Simulation summary

r²SCAN predicts that tetragonal ScZr₄Zn (P4/mmm, #123) has an elastic constant (C11) of 139 GPa, an elastic constant (C12) of 43.3 GPa, an elastic constant (C13) of 75.9 GPa, an elastic constant (C33) of 105 GPa, an elastic constant (C44) of 53.1 GPa and an elastic constant (C66) of 34.7 GPa. r2SCAN+rVV10 gives smirnite (Bi₂O₂(TeO₃)) an elastic constant (C44) of 39.8 GPa, an elastic constant (C55) of 26.2 GPa and an elastic constant (C66) of 30.6 GPa.